First-principles data

formula	symmetry	theory	unit cell volume [Å³]	number of formula units Z	volume per atom [Å³]
Ba₂Co₃O₅	Immm	PBEsol	261.5	2	13.07